Simulation summary

At the r2SCAN+SOC level, holes in Ba3Bi2MgO9 (P-3m1) (remark: The undoped crystal's own electrons and holes change the coefficient by 10 μV/K or more up to 10²¹ per cm³ at 300 K, up to 10²¹ at 600 K and up to 10²¹ at 900 K, and the second set's often at heavier doping and lower temperature too. Those values, of which some even have their sign reversed, hang on the overlap, and on giving electrons and holes the same relaxation time. r2SCAN can close a real gap. HSE06 gives these bands a gap of 0.74 eV) shows a peak thermoelectric power factor per relaxation time at 300 K of 25 ×10¹⁰ W/(m K² s), a peak thermoelectric power factor per relaxation time at 600 K of 32 ×10¹⁰ W/(m K² s) and a peak thermoelectric power factor per relaxation time at 900 K of 25 ×10¹⁰ W/(m K² s).
According to revTPSS, cubic Ba₂BiTaO₆ (#225) (at p = 5 GPa) has a m_h* (harmonic average over directions) of 0.349 mₑ.